First-principles data

r²SCAN predicts that Hf3Mn2Au (No. 123) has a unit-cell volume of 109.2 Å³ and a number of formula units Z of 1.
r²SCAN gives HfB2O5 (No. 31) a volume of the unit cell (Z = 2) of 146.4 Å³.
PET-OMat-S (machine-learned potential) predicts that rutile-type CoF2 has a unit cell volume (Z = 2) of 72.68 Å³.
PBEsol predicts that YAg2Cd (No. 225) has a unit-cell volume (16 atoms) of 323.3 Å³.